Simulation summary

At the r2SCAN+rVV10 with HSE06 band edges level, Se_S in monoclinic Bi2AsS2 (C2/m) (4i site at (0.47, 0, 0.76), under the growth conditions most favorable for the defect) shows an energy of defect formation with the Fermi level at the gap centre of 0.03 eV.
According to r²SCAN, Mg5Ga2Bi (I4/mcm) has a principal component of the electric field gradient at the bismuth site of -2.66 ×10²¹ V/m², a quadrupole asymmetry parameter for bismuth of 0.00, a Bi quadrupolar coupling constant C_Q (absolute value) of 27.1 MHz and a highest ν_NQR(Bi) of 4.52 MHz.
According to r2SCAN with HSE06 band edges, Li_Ca in rhombohedral tricalcium tungstate (R-3) (defect formation energy minimized over growth conditions) has an energy of defect formation with the Fermi level at the gap centre of 0.73 eV.
At the r2SCAN with HSE06 band edges level, C_N in orthorhombic zinc germanium nitride (Pna2_1) (4a site at x = 0.1, y = 0.14, z = 0.39, in equilibrium with the competing phases the host would decompose into) shows a formation energy at the VBM for charge state +3 of 2.31 eV, a formation energy at the VBM for charge state +2 of 2.83 eV, a formation energy at the VBM for charge state 0 of 2.63 eV and a formation energy at the VBM for charge state -1 of 4.05 eV.
According to HSE06, Mo_In-Zr_In in cubic indium oxide has a binding energy for Mo_In[3+] + Zr_In[+] ⇌ (Mo_In–Zr_In)[4+] (isolated defects minus complex) of -0.90 eV, a binding energy for Mo_In[2+] + Zr_In[+] ⇌ (Mo_In–Zr_In)[3+] (isolated defects minus complex) of -0.61 eV and a binding energy for Mo_In[+] + Zr_In[+] ⇌ (Mo_In–Zr_In)[2+] (isolated defects minus complex) of -0.28 eV.
According to r²SCAN, tetragonal DyErCu2O2Se2 (P4mm) has a mean atomic volume of 16 Å^3/atom.
At the PET-OMAD-S (machine-learned potential) level, NbWGe2Si2 (P4mm) shows a lowest zone-centre optic mode frequency (negative when imaginary) of 125.7 cm-1.
According to r²SCAN, monoclinic Sc4SiTe3 (P2/c) has a mean net atomic charge of Sc from Bader analysis of 1.56 e, a mean net atomic charge of Si from Bader analysis of -2.14 e and a mean net atomic charge of Te from Bader analysis of -1.37 e.
According to r2SCAN with HSE06's shift, melt-quenched amorphous Si0.84Sr0.16O0.364N0.984 (remark: a learned potential made the glass) has a calculated optical band gap (Tauc) of 4.48 eV and a n(633 nm) of 1.886.
At the r2SCAN+rVV10 level, trigonal GdSiI (P-3m1) shows a wavelength at the reflectance minimum of 480 nm and a reflectivity at the bottom of the spectral dip of 26 %.
According to r2SCAN shifted to the HSE06 gap, monoclinic NaLiZn2F6 (C2/c) has a direct absorption onset at α = 1 μm⁻¹ of 7.08 eV, a calculated excess of the optical onset over the energy gap of 0.39 eV, a direct absorption onset at α = 10 μm⁻¹ of 7.75 eV, an absorption coefficient at 589 nm from direct transitions of 0.00 per μm and an ideal solar cell efficiency η (thickness L = 0.5 μm, direct absorption) of 0.0 %.
According to r2SCAN+rVV10, rhombohedral K3Ac3US8 (R-3m) has a mean net atomic charge of K from Bader analysis of 0.82 e, a mean net atomic charge of Ac from Bader analysis of 2.07 e, a mean net atomic charge of U from Bader analysis of 2.14 e and a mean net atomic charge of S from Bader analysis of -1.35 e.